Formula; Symmetry; Method; Cell volume (10 atoms) [Å³]
CaVPt2Sn; I-4m2; DFT (r2SCAN); 199.6